When BiMn7O12 in Im-3 is calculated with r2SCAN meta-GGA, the NN Mn–O separation is 1.93 Å and the NN Bi–O separation is 2.65 Å.
When Ba3 Ge1 In1 in C2/m is calculated with r2SCAN meta-GGA, the nearest-neighbour Ge–Ge distance is 2.57 Å, the NN Ba–Ge separation is 3.27 Å and the NN Ba–In separation is 3.37 Å.